{"compound": "SnHgAg2Te3S", "space_group": "Cm", "system": "electron carriers", "method": "HSE06 + spin-orbit coupling", "900 K Seebeck coefficient when doped to 1e+18 carriers per cubic centimeter [uV/K]": -244, "900 K Seebeck coefficient when doped to 1e+19 carriers per cubic centimeter [uV/K]": -238, "900 K Seebeck coefficient when doped to 1e+20 carriers per cubic centimeter [uV/K]": -134}
{"compound": "Al6N5P", "space_group": "P31m", "system": "(0001) plane strained biaxially by -2.4%", "method": "LAK", "V/N [A^3/atom]": 11}
{"compound": "MgZnSe2", "space_group": "Cm", "system": "Se on Zn's site, site 2a at 0.75 0 0.25, in the growth that favours it most", "method": "r2SCAN+rVV10 with HSE06 band edges", "remark": "further charges may be stable", "formation energy (E_F = E_g/2) [eV]": 1.89}
{"compound": "ScNiRhIr", "space_group": "Pmmm", "method": "r2SCAN", "magnitude of the Ni quadrupole coupling constant [MHz]": 3.29, "highest pure quadrupole resonance frequency of nickel [MHz]": 1.71, "principal component of the electric field gradient at the rhodium site [×10²¹ V/m²]": -5.96, "Rh quadrupolar asymmetry parameter η_Q": 0.40}
{"compound": "Fe2YSi2B", "space_group": "P4/mmm", "method": "r2SCAN", "lightness in the CIE L*a*b* color space": 72, "a* coordinate in CIELAB color space": 4, "b* (CIELAB color)": 4, "metric chroma C*_ab": 6}
{"compound": "Al2Ni3PdTi2", "space_group": "P3m1", "method": "PBEsol", "formation energy per atom [eV per atom]": -0.6}
{"compound": "KGaH4", "space_group": "Pnma", "system": "Si on Ga's site", "method": "r2SCAN with HSE06 band edges", "(+/-) charge transition level above the VBM [eV]": 4.54, "(+/-) charge transition level below the CBM [eV]": 1.70}
{"compound": "Al4Pt3Co", "space_group": "Im-3m", "method": "PBEsol", "density of states N(E) averaged over approximately E_F ± 0.4 eV [states/eV per atom]": 0.450, "spin polarization P close to the Fermi level [%]": -24.04, "max. Γ phonon freq. (computed cell) [cm-1]": 325.2, "highest spin magnetic moment among all atomic sites [μB]": 0.935, "mixing energy relative to CoAl and PtAl in the Pm-3m structure [meV atom⁻¹]": 28.13}